Calculated properties

At the rMS-RPBEl level, BaCaCu (space group I4mm) shows a unit cell volume of 212.1 Å³ and a number of formula units Z of 2.